{"formula": "YMnFeSi2", "sg": "F222", "case": "at 12 GPa", "xc": "GGA-PBEsol", "net magnetic moment [μB per atom]": 0.48}
{"formula": "RbLi6B2O6F", "sg": "No. 62", "xc": "r²SCAN", "net magnetic moment [μB per atom]": 0.00}
{"formula": "FeCu4S4", "sg": "I-42m", "case": "+3% uniaxial strain along [001]", "xc": "HISS", "net magnetic moment [μB per atom]": 0.44}
{"formula": "Sn2Nb3B4", "sg": "No. 71", "xc": "r²SCAN", "net magnetic moment [μB per atom]": 0.00}
{"formula": "2H delafossite CrCuO2", "case": "+1.5% biaxial strain parallel to (0001), zero out-of-plane strain", "xc": "DFT-LDA", "net magnetic moment [μB per atom]": 0.75}
{"formula": "Cu2BeGeTe4", "sg": "I-42m", "xc": "HSE06+D3", "net magnetic moment [μB per atom]": 0.00}
{"formula": "FeLi6N4", "sg": "No. 137", "xc": "r²SCAN", "net magnetic moment [μB per atom]": 0.00}
{"formula": "InVSbF6", "sg": "No. 143", "case": "(0001) biaxial strain, ε = -1%", "xc": "DFT-LDA", "net magnetic moment [μB per atom]": 0.33}
{"formula": "Pd4Ni12B", "sg": "No. 63", "xc": "r²SCAN", "remark": "the magnetic order is undecided", "net magnetic moment [μB per atom]": 0.00}
{"formula": "Al2PbMn", "sg": "No. 139", "case": "fixed MnGaAl2 cell", "xc": "r²SCAN", "net magnetic moment [μB per atom]": 0.69}
{"formula": "HfMo2Mn9", "sg": "Cm", "xc": "r²SCAN", "net magnetic moment [μB per atom]": 0.33}
{"formula": "Ce4CO3", "sg": "No. 166", "xc": "r²SCAN", "net magnetic moment [μB per atom]": 0.00}
{"formula": "InPt6Co", "sg": "No. 123", "case": "(001) biaxial strain, ε = +0.5%", "xc": "GGA-PBEsol", "remark": "not the ground state", "net magnetic moment [μB per atom]": 0.41}
{"formula": "V5S8", "sg": "No. 12", "xc": "r²SCAN", "net magnetic moment [μB per atom]": 0.00}
{"formula": "Pb3AlZr5", "sg": "No. 193", "xc": "r²SCAN", "net magnetic moment [μB per atom]": 0.00}
{"formula": "Pu3Fe2N6", "sg": "No. 139", "xc": "r²SCAN", "net magnetic moment [μB per atom]": 0.03}
{"formula": "MoNiCa2O6", "sg": "No. 14", "xc": "r²SCAN", "net magnetic moment [μB per atom]": 0.00}
{"formula": "C24H16Cu4N30", "sg": "P-1", "xc": "r2SCAN+rVV10", "net magnetic moment [μB per atom]": 0.03}
{"formula": "NaAsTeO6", "sg": "No. 150", "xc": "r2SCAN+rVV10", "net magnetic moment [μB per atom]": 0.00}
{"formula": "Fe4Ca3Si4", "sg": "No. 217", "xc": "r²SCAN", "net magnetic moment [μB per atom]": 0.00}
{"formula": "Rh5MnB2", "sg": "No. 71", "xc": "r²SCAN", "net magnetic moment [μB per atom]": 0.00}
{"formula": "orthorhombic FeNdO3", "xc": "revPBE", "remark": "in its own antiferromagnetic order; 4f moments left out", "net magnetic moment [μB per atom]": 0.00}
{"formula": "Gd2Si2O7", "sg": "No. 62", "xc": "r2SCAN+rVV10", "remark": "the magnetic order is undecided", "net magnetic moment [μB per atom]": 0.00}
{"formula": "cotunnite-type EuCl2", "xc": "r2SCAN+rVV10", "net magnetic moment [μB per atom]": 2.33}
{"formula": "CuOs2F12", "sg": "P-1", "xc": "r2SCAN+U+rVV10", "net magnetic moment [μB per atom]": 0.00}
{"formula": "α-GeS", "xc": "r2SCAN+rVV10", "net magnetic moment [μB per atom]": 0.00}
{"formula": "SnFe3Se2", "sg": "No. 194", "case": "fixed Fe3SnTe2 cell", "xc": "r2SCAN+rVV10", "net magnetic moment [μB per atom]": 1.30}
{"formula": "NiFe3Nb2", "sg": "No. 166", "case": "magnetic ordering: UUD", "xc": "AM05", "net magnetic moment [μB per atom]": 0.03}
{"formula": "Ce2Se2BrCl", "sg": "No. 115", "xc": "HSE12s", "net magnetic moment [μB per atom]": 0.33}
{"formula": "Ga2RuNi9", "sg": "No. 123", "xc": "r²SCAN", "net magnetic moment [μB per atom]": 0.50}
{"formula": "O", "sg": "P42/mnm", "case": "at 2 GPa", "xc": "SOGGA", "net magnetic moment [μB per atom]": 1.00}
{"formula": "TiRhAu4", "sg": "Cm", "xc": "r²SCAN", "net magnetic moment [μB per atom]": 0.00}